r2SCAN+rVV10 predicts that monoclinic Al1 H1 Li1 O1 (No. 6) (no spin) has an E_form of -1.58 eV per atom. In experiments on NbS2 (phase not stated), the formation enthalpy is -1.23 eV/atom (298.15 K). r2SCAN+rVV10 gives NbS2 (P-62c) an E_form of -1.21 eV per atom. rev-vdW-DF2 predicts that tetragonal Ba1 Pd1 Si2 Sn1 (No. 107) has an E_form of -0.43 eV per atom. r²SCAN gives monoclinic B4 Ba1 F2 O6 (No. 14) an E_form of -2.96 eV per atom. HSE predicts that Zn2SeS (P-4m2) has an E_form of -0.91 eV per atom. Experimentally, BaS (Fm-3m) has a formation enthalpy of -443.5 kJ/mol (NaCl type, 298 K). PET-OMat (a learned potential that was trained on PBE), at its own relaxed structure and not DFT's gives B1 BaS an E_form of -2.08 eV per atom. r²SCAN predicts that hexagonal In3 Mg2 Sr1 (No. 194) has an E_form of -0.27 eV per atom. r²SCAN gives rhombohedral Ir1 Pd1 Rh2 (No. 166) an E_form of 0.02 eV per atom. DFT-LDA gives orthorhombic Cd1 Cs2 Se8 Sn3 (No. 19) an E_form of -0.62 eV per atom. r²SCAN gives orthorhombic Be2 Hf2 Tl1 (No. 65) an E_form of -0.21 eV per atom. BLYP gives orthorhombic Hf1 Ti1 Zr2 (No. 65) (remark: doubtful: it includes the strain energy of another functional's geometry) an E_form of 0.13 eV per atom. r²SCAN predicts that HfRuRhIn (F-43m) has an E_form of -0.75 eV per atom. r²SCAN predicts that hexagonal Ge1 N3 Ti4 (No. 194) has an E_form of -1.62 eV per atom. DFT-LDA predicts that orthorhombic C3 Nb2 Ta1 (No. 71) (remark: doubtful: it includes the strain energy of another functional's geometry) has an E_form of -0.65 eV per atom. r²SCAN gives Ca6Ag5Sn (Immm) an E_form of -0.37 eV per atom. r2SCAN+SOC predicts that orthorhombic La4 Pt1 S2 Se1 (No. 74) (Imma order with 46% unlike pairs) (remark: doubtful: it includes the strain energy of another functional's geometry) has an E_form of -2.06 eV per atom. r2SCAN+rVV10 predicts that monoclinic Cl8 Ga2 Hf1 Pb1 (No. 10) has an E_form of -1.49 eV per atom. r2SCAN+rVV10 predicts that rhombohedral Bi6 O12 W1 (No. 148) has an E_form of -1.59 eV per atom. r2SCAN+U gives monoclinic F6 Tl3 W1 (No. 12) an E_form of -2.19 eV per atom. MACE-MPA-0 (machine-learned potential) predicts that tetragonal Al1 Cd3 Ni4 (No. 139) has an E_form of -0.09 eV per atom. r²SCAN gives orthorhombic Hf1 Ni1 Zn2 (No. 63) an E_form of -0.33 eV per atom. HSE gives tetragonal Fe1 Te4 Zn3 (No. 111) an E_form of -0.55 eV per atom. r²SCAN gives monoclinic Au3 Ca3 Si1 (No. 12) an E_form of -0.76 eV per atom. r²SCAN predicts that orthorhombic Au3 Ca2 Si1 (No. 25) has an E_form of -0.73 eV per atom. r²SCAN predicts that orthorhombic Al2 Ga9 Y3 (No. 71) has an E_form of -0.47 eV per atom. GGA-PBEsol gives orthorhombic Se8 Ti1 Zr3 (No. 71) an E_form of -1.13 eV per atom. rev-vdW-DF2 gives monoclinic C3 Si2 (No. 12) an E_form of 0.56 eV per atom. r2SCAN+rVV10 gives monoclinic Ba2 Np1 S6 Sc1 (No. 14) an E_form of -2.12 eV per atom. r²SCAN gives cubic Mg1 Pd1 Pt1 Ti1 (No. 216) an E_form of -0.80 eV per atom. r2SCAN+rVV10 gives trigonal Cl6 Cs1 Mg1 Sm1 (No. 149) an E_form of -2.46 eV per atom. r²SCAN predicts that monoclinic Co3 Ir3 Ni2 (No. 12) has an E_form of 0.07 eV per atom. r²SCAN gives orthorhombic Fe1 La2 (No. 62) an E_form of 0.20 eV per atom.